First-principles data

With HSE06, we obtain for monoclinic CaSi2O5 a mean radius of the first coordination shell around the silicon site of 1.731 Å.